Calculated properties

Cs2LiYBr6 (R-3m) | HSE | calculated E_gap 5.29 eV; vs measured: Cs2LiYBr6 (Fm-3m): band gap 5.7 eV
In2N4ScY (P2/m), (001) plane strained biaxially by +1.2% | r2SCAN0 | calculated E_gap 3.67 eV
Se0.75Fe0.25O2 (P42/mbc), random alloy | HSE (remark: The cell didn't keep the structure that is given, since its atoms moved up to 1.6 Å from their sites, the atoms of one kind of site moved 0.96 Å together and it was strained by 8%, so its values are those of a distorted form) | calculated E_gap 1.48 eV
Br2HK (R-3m), uniaxial strain ∥ [1-100]: -3.6% | TPSSh | calculated E_gap 5.52 eV